TASK predicts that Hf2SnGeO8 (space group Cmm2) has a computed minimum direct band gap of 4.262 eV.
HSE06 gives LiHg2InSe2S2 (space group P-4) (+2% biaxial strain in the (001) plane) a computed minimum direct band gap of 1.471 eV.
PBEsol gives Ga5N3As2 (space group C2, No. 5) a computed minimum direct band gap of 0.522 eV.
HSE06 predicts that Cs2K2TiTe4 (space group C222) has a computed minimum direct band gap of 2.526 eV.
HSE06 predicts that Cs2TlPO4 (space group Imm2, No. 44) has a computed minimum direct band gap of 5.063 eV.
When unstrained BaZrO3 (cubic perovskite, Pm-3m) is measured, the smallest direct gap is 5.3 eV (Gamma-Gamma). HSE06 predicts that cubic perovskite barium zirconium oxide (-3% isotropic strain within the (110) plane) has a computed minimum direct band gap of 4.773 eV and a hole effective mass (harmonic mean over directions) of 1.210 m₀.
HSE06 gives the (11-20) surface of CsScS2 (space group R3m) (17.2 Å film) a computed minimum direct band gap of 2.884 eV.
SCAN0 gives MgZn2SeTe2 (space group P3m1) a computed minimum direct band gap of 2.336 eV.
PBEsol+D3(BJ) predicts that Mg6Cd2Zn4Te3S9 (space group Pm) has a computed minimum direct band gap of 0.400 eV.
HSE06+D3 predicts that C4H8N3O4P (space group P1, No. 1) has a computed minimum direct band gap of 4.698 eV.
In the lab, BeTe (F-43m) shows a smallest direct gap of 4.1 eV (298 K). HSE06 gives beryllium telluride (space group P42/mnm, No. 136) a computed minimum direct band gap of 2.946 eV.
optB88-vdW predicts that KIrS2 (space group R-3m, No. 166) has a computed minimum direct band gap of 1.340 eV.
GW (G0W0 from HSE06) gives Li2MoS4 (space group Fd-3m, No. 227) a computed minimum direct band gap of 2.124 eV.
HISS+SOC gives Ga5N4P (space group Imm2, No. 44) a computed minimum direct band gap of 1.278 eV.
r2SCAN+D3(BJ)-ATM predicts that CFN (space group Pmmn, No. 59) has a computed minimum direct band gap of 6.195 eV.
HSE06+D3(BJ) gives TiSn3S8 (space group P3m1) (+1% uniaxial strain along [1-100]) a computed minimum direct band gap of 1.438 eV.
r2SCAN+D3(BJ) gives TeP2O6F2 (space group P-3) a computed minimum direct band gap of 4.280 eV.
PBE0 predicts that Al3B2As5 (space group Imm2, No. 44) (-3% isotropic strain within the (100) plane) has a computed minimum direct band gap of 2.059 eV.
HSE12s gives ordered Hg0.5Zn0.5S0.75Te0.25 (space group Cm, No. 8) a computed minimum direct band gap of 1.062 eV and an optical transition energy (median) of 5.512 eV.
HSE06 gives CsRbOsO4 (space group I-4, No. 82) a computed minimum direct band gap of 2.703 eV, a polycrystalline shear modulus in the Voigt-Reuss-Hill approximation of 3.42 GPa, a polycrystalline Young's modulus (Hill) of 9.52 GPa, an elastic stiffness c11 of 25.71 GPa, an elastic stiffness c12 of 11.22 GPa and an elastic stiffness c13 of 10.20 GPa.
revTPSS predicts that AgSc2AsSe2 (space group I-4m2) (+1% uniaxial strain along [100]) has a computed minimum direct band gap of 1.544 eV.
M06-SX predicts that Cd2Mg4Se3Te3 (space group P3m1, No. 156) has a computed minimum direct band gap of 1.686 eV.
HSE06+D3(BJ) gives NbNO2F6 (space group C2/m) (on the lattice of VNO2F6) a computed minimum direct band gap of 6.068 eV.
HSE06 predicts that KLiZn3O4 (space group Cm, No. 8) has a computed minimum direct band gap of 3.287 eV.